DFT results

compound & space group & method & result \\
\hline
LuCuO2 & R-3m & r2SCAN+U & unit cell volume (hexagonal axes, Z = 3) 174.1 Å³ \\
BeGaNS & P3m1, no. 156 & DFT-r2SCAN & conventional cell volume 202.9 Å³; number of formula units Z 4 \\
AlHS & Pnnm, no. 58 & r2SCAN+rVV10 & volume of the unit cell 204.2 Å³; number of formula units Z 4 \\
VMoSe$_4$ & P2$_1$/m, no. 11 & PBE+D3(BJ) & unit cell volume 237.3 Å³; number of formula units Z 2 \\
Fe4Co8Ga3Ge & R-3m & DFT-r2SCAN & volume of the conventional unit cell (hexagonal axes) 548.6 Å³; number of formula units Z 3; volume per atom 11.43 Å³ \\
Al$_2$SiO$_5$ & C2/m, no. 12 & DFT-r2SCAN & volume of the conventional unit cell (32 atoms) 296.6 Å³ \\
rhombohedral aluminium carbide & - & DFT-PBEsol & unit cell volume (hexagonal axes) 241.2 Å³; number of atoms in the cell 21 \\
TiV2Ni4Pd3 & Cm & DFT-r2SCAN & cell volume (20 atoms) 255.4 Å³ \\
Ge$_3$Si$_4$C$_3$ & Cm, no. 8 & DFT-r2SCAN & conventional cell volume (Z = 2) 285.7 Å³; volume per atom 14.28 Å³ \\
sulvanite Cu3NbS4 & P-43m & PET-OMAD-S (machine-learned potential) & volume of the unit cell (Z = 1) 159.6 Å³ \\
ScCu$_2$InO$_4$ & C2/m, no. 12 & DFT-PBEsol & conventional cell volume (Z = 2) 210.6 Å³; volume per atom 13.16 Å³ \\
lanthanum bismuthide & P4/mmm, no. 123 & N12 & conventional cell volume 62.73 Å³; number of formula units Z 1 \\
Hf$_3$Pd & P4/mmm, no. 123 & DFT-r2SCAN & unit cell volume (4 atoms) 79.68 Å³ \\
thorium(IV) nitride & R$\bar{3}$m, no. 166 & r2SCANh & cell volume (hexagonal axes, 21 atoms) 355.7 Å³; volume per atom 16.94 Å³ \\
Na2AsH & I4mm & PET-OMAD-S (machine-learned potential) & unit cell volume 172.1 Å³; number of atoms in the cell 8 \\
Li2ZnSnSe2Te2 & C2 & DFT (LDA) & unit cell volume 417.5 Å³; number of formula units Z 2 \\
scandium tantalate & Cmmm, no. 65 & DFT-r2SCAN & volume of the unit cell 142.4 Å³; number of atoms in the cell 12 \\
defect chalcopyrite cadmium thiogallate & - & r2SCAN+rVV10 & unit-cell volume 313.2 Å³; number of atoms in the cell 14 \\
BiCoGeO$_5$ & Pbam, no. 55 & r2SCAN+U+rVV10 & unit cell volume (32 atoms) 354.6 Å³ \\
Zn2TeS & P-4m2 & DFT-PBE & unit-cell volume (4 atoms) 98.10 Å³; volume per atom 24.53 Å³ \\
B2NP & R3m & DFT (LDA) & unit cell volume (hexagonal axes) 102.7 Å³; number of atoms in the cell 12 \\
PtS2 & P21/c & r2SCAN+D4 & unit cell volume (Z = 2) 118.4 Å³; volume per atom 19.73 Å³ \\
V$_2$MoRe & Fm$\bar{3}$m, no. 225 & DFT-r2SCAN & cell volume V (16 atoms) 224.2 Å³; volume per atom 14.01 Å³ \\
CuGa$_3$P$_2$Se$_2$ & P$\bar{4}$m2, no. 115 & r2SCAN+D3(BJ) & cell volume V (Z = 1) 167.3 Å³ \\